| formula | space group | case | method | remark | electron effective mass [electron masses] |
|---|---|---|---|---|---|
| NbLuSr$_{2}$O$_{6}$ | C2/m, no. 12 | - | HLE16 | doubtful | 1.28 |
| Al$_{3}$As$_{3}$Si$_{3}$SeS$_{2}$ | P31m, no. 157 | - | r2SCAN+D3(BJ) | - | 0.51 |
| Zn$_{5}$CdTe$_{6}$ | R3m, no. 160 | - | r2SCAN+rVV10 | - | 0.11 |
| KB$_{3}$SeO$_{7}$ | P2$_{1}$/c, no. 14 | - | r2SCAN | - | 8.10 |
| Au$_{2}$MgF$_{8}$ | C2/m, no. 12 | - | rVV10 | doubtful | 1.18 |
| La4SeS3O4 | Cm | at 2 GPa | PBEsol | - | 0.51 |
| FeTlTeO$_{6}$ | P$\bar{3}$1c, no. 163 | - | r2SCAN+U | - | 0.26 |
| barium dicarbide | C2/c, no. 15 | - | r2SCAN | - | 0.54 |
| SnMg$_{2}$SiAs$_{4}$ | I$\bar{4}$, no. 82 | - | r2SCAN | - | 0.14 |
| tellurium(VI) fluoride | Im$\bar{3}$m, no. 229 | external pressure of 6 GPa | r2SCAN | - | 0.72 |
| CdHg3BeSTe4 | Pm | - | HSE06 | - | 0.06 |
| Cd5ZnS3Se3 | P3m1 | -1.5% biaxial strain in the (10-10) plane | PBEsol | - | 0.09 |
| Mn$_{3}$CsO$_{6}$ | C2, no. 5 | - | r2SCAN+U | - | 2.80 |
| Al$_{2}$LiRbCl$_{8}$ | R$\bar{3}$, no. 148 | - | r2SCAN+rVV10 | - | 0.44 |
| SnCdSTe | Cm, no. 8 | - | PBEsol | - | 0.41 |
| strontium copper borate | I4/mcm, no. 140 | - | r2SCAN | - | 2.30 |